DFT results

Cu2MgSnTe4 in I-4, no. 82, Va_Mg
functional: r²SCAN+rVV10 with HSE06 band edges
remark: further charges may be stable
transition level above valence band (-1/-2): 0.21 eV
transition level below conduction band (-1/-2): 0.50 eV

sodium triselenide (Na2Se3) in Pnma, no. 62, Sb_Se, Wyckoff position 4c at (0.38, 0.25, 0.2)
functional: r²SCAN with HSE06 band edges
transition level above valence band (+1/0): 0.36 eV
transition level below conduction band (+1/0): 1.03 eV
transition level above valence band (0/-1): 1.21 eV
transition level below conduction band (0/-1): 0.18 eV

Tb2Ti2O5S2 in I4/mmm, no. 139, Va_S
functional: r²SCAN with HSE06 band edges
remark: further charges may be stable; 4f levels left out
transition level above valence band (+2/+1): 1.85 eV
transition level below conduction band (+2/+1): 0.04 eV
transition level below conduction band (+1/0): 0.01 eV

In6TeO12 in R-3, interstitial In
functional: DD-RSH-CAM
remark: further charges may be stable
transition level above valence band (+3/+2): 3.82 eV
transition level below conduction band (+3/+2): 0.12 eV
transition level above valence band (+2/+1): 3.89 eV
transition level below conduction band (+2/+1): 0.06 eV
transition level above valence band (+1/0): 3.93 eV
transition level below conduction band (+1/0): 0.01 eV

rock-salt MgS in Fm-3m, Li on Mg's site
functional: r²SCAN with HSE06 band edges
remark: further charges may be stable
transition level above valence band (0/-1): 0.53 eV
transition level below conduction band (0/-1): 3.28 eV

KAg5S3 in P-62c, no. 190, Ba_K, 2a site at (0, 0, 0)
functional: r²SCAN with HSE06 band edges
transition level above valence band (+1/0): 1.18 eV
transition level below conduction band (+1/0): 0.03 eV

InAl2As3 in Cc, no. 9, Va_In
functional: HSE
remark: further charges may be stable
transition level above valence band (+1/-1): 0.92 eV
transition level below conduction band (+1/-1): 1.12 eV
transition level above valence band (-1/-2): 0.92 eV
transition level below conduction band (-1/-2): 1.12 eV
transition level above valence band (-2/-3): 1.26 eV
transition level below conduction band (-2/-3): 0.78 eV

magnesium selenate (MgSeO4) in Cmcm, no. 63, F_O, 8f site at (0, 0.24, 0.04)
functional: DD-RSH-CAM
transition level above valence band (+1/-1): 4.57 eV
transition level below conduction band (+1/-1): 3.50 eV

baddeleyite-type hafnia, Sr_Hf-F_O complex
functional: HSE
remark: the host may rearrange around F_O–Sr_Hf(+1)
transition level above valence band (+1/-1): 1.03 eV
transition level below conduction band (+1/-1): 4.66 eV

aluminum tetraoxycarbide (Al4CO4) in Cmc2_1, no. 36, B_C
functional: r²SCAN with HSE06 band edges
remark: further charges may be stable
transition level above valence band (+1/0): 1.38 eV
transition level below conduction band (+1/0): 3.80 eV
transition level above valence band (0/-1): 2.83 eV
transition level below conduction band (0/-1): 2.35 eV

Sr2VN3 in C2/c, no. 15, N_i
functional: r²SCAN with HSE06 band edges
remark: further charges may be stable
transition level above valence band (+3/+1): 0.18 eV
transition level below conduction band (+3/+1): 2.35 eV
transition level above valence band (+1/0): 0.91 eV
transition level below conduction band (+1/0): 1.63 eV
transition level above valence band (0/-1): 1.97 eV
transition level below conduction band (0/-1): 0.57 eV

BiInS3 in P2_1/m, no. 11, S_i
functional: HSE
remark: further charges may be stable
transition level above valence band (+2/0): 0.90 eV
transition level below conduction band (+2/0): 1.07 eV
transition level above valence band (0/-2): 1.48 eV
transition level below conduction band (0/-2): 0.49 eV

ordered Hf0.5Zr0.5O2 in P-1, no. 2, N_O, crystallographic site 2i, (x, y, z) = (0.43, 0.17, 0.34)
functional: r²SCAN with HSE06 band edges
remark: further charges may be stable
transition level above valence band (0/-1): 2.04 eV
transition level below conduction band (0/-1): 3.34 eV

KCdSb in P4/nmm, no. 129, Sb_Cd
functional: r²SCAN+rVV10 with HSE06 band edges
remark: further charges may be stable
transition level above valence band (+1/0): 0.36 eV
transition level below conduction band (+1/0): 0.01 eV

hafnium disulfide (HfS2) in R-3m, no. 166, P_S, Wyckoff position 6c at (0, 0, 0.38)
functional: DD-RSH-CAM
remark: further charges may be stable
transition level above valence band (+3/-1): 1.03 eV
transition level below conduction band (+3/-1): 1.02 eV

V2Te2O9 in P2_1/c, no. 14, N_O, Wyckoff position 4e at (0.19, 0.64, 0.95)
functional: r²SCAN with HSE06 band edges
transition level above valence band (+3/+2): 1.09 eV
transition level below conduction band (+3/+2): 2.15 eV